DFT results

According to r2SCAN, the (101) surface plane of Cd₂OS (I4̄2d) (terminated by a half layer of Cd, with S beneath) has a specific surface energy of 0.7 J/m2. According to r2SCAN, the (10-10) surface of Sc2GaC (P63/mmc) has a specific surface energy of 1.1 J/m2. At the PBEsol level, the (100) surface of Hg2SeTe (P-4m2) (6.7 Å film) shows a specific surface energy of 0.2 J/m2. At the r2SCAN level, the (001) surface of GdSi (Pnma) (ending in GdSi over GdSi) shows a specific surface energy of 1.3 J/m2. According to r²SCAN+rVV10, the (112̄0) surface plane of NaGaGeAs₂ (R3m) has a specific surface energy of 1.0 J/m2. At the r²SCAN+rVV10 level, the (101̄2) surface plane of LiSn₂Te₃ (P3̄m1) shows a specific surface energy of 0.3 J/m2. At the r²SCAN+rVV10 level, the (210) surface of Be2TeSe (Pna21) shows a specific surface energy of 0.6 J/m2. At the r²SCAN+rVV10 level, the (203̄) surface plane of Hf₃C₂O (C2/m) shows a specific surface energy of 2.3 J/m2. According to r²SCAN+rVV10, the (101) surface plane of Pt₂ZnGa (P4/mmm) has a specific surface energy of 1.6 J/m2. According to r2SCAN, the (10-4) surface of GdYGa18B4N24 (P1) has a specific surface energy of 1.4 J/m2. At the r2SCAN level, the (010) surface plane of Nb₃C₂ (Fddd) shows a specific surface energy of 2.2 J/m2. According to r2SCAN, the (101̄4) surface plane of KLaTe₂ (R3̄m) has a specific surface energy of 0.3 J/m2.